DFT results

Within GGA-PBEsol, MnP2 [P6/mmm, No. 191] (remark: not the ground state) is found to have a maximum phonon frequency at Γ (simulation cell) of 187.7 1/cm and a largest on-site spin moment of 2.882 μB.
Within GGA-PBEsol, K2Ba2GaBO6 [Cm] is found to have a maximum phonon frequency at Γ (simulation cell) of 1200 1/cm.
CoIrSc8 [P-1, No. 2] was studied in PET-OMat-S (machine-learned potential), where its maximum phonon frequency at Γ (simulation cell) equals 252.9 1/cm and its formation energy referenced to the I4/m phases of Sc4Co and Sc4Ir equals 0.879 meV/atom.
Within r²SCAN, LiMgO4V [Cmcm, No. 63] is found to have a maximum phonon frequency at Γ (simulation cell) of 919.2 1/cm.
Within r²SCAN, Cd2HgIn3S3Sb3 [Cm, No. 8] is found to have a maximum phonon frequency at Γ (simulation cell) of 280.1 1/cm and a formation energy referenced to the R3m phases of CdInSbS and HgInSbS of -2.123 meV/atom.
AgCdCuGeTe4 [I-4, No. 82] was studied in r²SCAN, where its maximum phonon frequency at Γ (simulation cell) equals 218.4 1/cm and its formation energy referenced to the I-42m phases of Cu2CdGeTe4 and Ag2CdGeTe4 equals -0.504 meV/atom.
Within HSE, ClI5Rb2Zr [I4mm, No. 107] is found to have a maximum phonon frequency at Γ (simulation cell) of 315.0 1/cm.
NaBeSb [P63/mmc] was studied in GGA-PBEsol, where its maximum phonon frequency at Γ (simulation cell) equals 531.0 1/cm.
NiO2Rb2 [I4/mmm, No. 139] was studied in PET-OMat-S (machine-learned potential), where its maximum phonon frequency at Γ (simulation cell) equals 761.8 1/cm.
Within r²SCAN, AsBa4BiHg2Sb2 [Pm, No. 6] is found to have a maximum phonon frequency at Γ (simulation cell) of 157.3 1/cm.
N4O2Ti3Zr [Cm, No. 8] was studied in HSE, where its maximum phonon frequency at Γ (simulation cell) equals 722.8 1/cm.
BaCdO2 [P3121] was studied in HSE, where its maximum phonon frequency at Γ (simulation cell) equals 549.8 1/cm.
Within GGA-PBEsol, ordered CdSe0.75S0.25 [P-43m, No. 215] is found to have a maximum phonon frequency at Γ (simulation cell) of 256.3 1/cm and a formation energy referenced to the F-43m phases of CdS and CdSe of 4.231 meV/atom.
MgO4Sc2 [Fd-3m, No. 227] was studied in GGA-PBEsol, where its maximum phonon frequency at Γ (simulation cell) equals 619.3 1/cm.
Within r²SCAN, Ti3GaB [Pm-3m] is found to have a maximum phonon frequency at Γ (simulation cell) of 723.0 1/cm.
As4CaIn2Sr2 [C2/m, No. 12] was studied in GGA-PBEsol, where its maximum phonon frequency at Γ (simulation cell) equals 228.1 1/cm.
Al2CrN3 [C2/m] was studied in r²SCAN, where its maximum phonon frequency at Γ (simulation cell) equals 755.4 1/cm and its largest on-site spin moment equals 2.491 μB.
Within r2SCAN+D3(BJ), ordered Hf0.5Ti0.5S3 [Pm, No. 6] is found to have a maximum phonon frequency at Γ (simulation cell) of 576.2 1/cm and a formation energy referenced to the P21/m phases of HfS3 and TiS3 of 11.46 meV/atom.
Ca6HfO8 [Fm-3m, No. 225] was studied in r²SCAN, where its maximum phonon frequency at Γ (simulation cell) equals 617.6 1/cm.
Within PET-OMat-S (machine-learned potential), L10 MnPd (under biaxial strain of +0.5% in the (001) plane) (remark: doubtful: it relaxed to a cell whose proportions differ from the given one's by over 8%) is found to have a maximum phonon frequency at Γ (simulation cell) of 206.5 1/cm, an energy difference ΔE with respect to the unstrained lattice of 0.047 meV/atom and an average in-plane stress (tensile positive) of 0.105 GPa.
AgAuZnSiTe4 [I-4] was studied in rev-vdW-DF2, where its maximum phonon frequency at Γ (simulation cell) equals 316.1 1/cm and its formation energy referenced to the I-42m phases of Au2ZnSiTe4 and Ag2ZnSiTe4 equals 0.804 meV/atom.
ordered Sn0.25Si0.375Ge0.375 [Pm, No. 6] was studied in r²SCAN, where its maximum phonon frequency at Γ (simulation cell) equals 393.9 1/cm and its formation energy referenced to the Pmn21 phases of SnGe3 and SnSi3 equals 9.113 meV/atom.
Cd3S2Se [Cmc21, No. 36] was studied in r²SCAN, where its maximum phonon frequency at Γ (simulation cell) equals 284.8 1/cm and its formation energy referenced to the P63mc phases of CdS and CdSe equals 2.002 meV/atom.